compound, symmetry, theory, remark, result
Pb2SeTe, R-3m, PBEsol, -, "cell volume V (hexagonal axes, 12 atoms) 369.9 Å³"
lanthanum gallium germanide (La2GaGe), Fm-3m, r²SCAN, -, conventional cell volume 426.6 Å³; number of formula units Z 4
LiMgNiMoO4, I-4m2, r2SCAN+U, -, unit-cell volume 153.6 Å³; number of formula units Z 2
CaCoOS, Pmmm, MACE-MPA-0 (machine-learned potential), doubtful: it relaxed to a cell whose proportions differ from the given one's by over 8%, unit-cell volume (Z = 1) 68.51 Å³; volume per atom 17.13 Å³
Na2GeBr4, Cmmm, revTPSS, -, unit cell volume (Z = 2) 408.1 Å³; volume per atom 29.15 Å³
zincblende aluminum phosphide, -, WC, -, conventional cell volume 163.9 Å³; number of formula units Z 4
intermetallic LiRuGa2, Fm-3m, PBE, -, cell volume (16 atoms) 223.7 Å³; volume per atom 13.98 Å³
Ge5Si7, P3m1, PBEsol, -, conventional cell volume 252.8 Å³; number of formula units Z 1; volume per atom 21.06 Å³
cesium tin iodide (CsSnI3), Pnma, r2SCAN+rVV10, -, volume of the conventional unit cell 911.0 Å³; number of formula units Z 4
intermetallic CoCu3, Pm-3m, PBEsol, -, unit cell volume (4 atoms) 44.47 Å³; volume per atom 11.12 Å³
tungsten molybdenum oxide (WMoO6), Pmm2, PET-MAD-S 1.6 (machine-learned potential), -, unit cell volume 112.6 Å³; number of formula units Z 1; volume per atom 14.08 Å³
K2CuNbS4, Fddd, r2SCAN+rVV10, -, unit-cell volume (64 atoms) 1638 Å³
intermetallic W4Ni2Rh3Ir7, Pm, r²SCAN, -, conventional cell volume (16 atoms) 223.4 Å³
gadolinium gold silicide (GdAuSi2), Immm, PBE+U, -, unit-cell volume (Z = 8) 621.8 Å³; volume per atom 19.43 Å³
In2NP, P-4m2, r²SCAN, -, unit cell volume (4 atoms) 81.00 Å³
Mn3FeB3C, Pm, PBEsol, -, cell volume (8 atoms) 62.67 Å³